First-principles data

Calculations on barium titanium oxide (BaTiO3) (#38) with r2SCAN yield a highest frozen-ion linear electro-optic coefficient of 2.99 pm/V.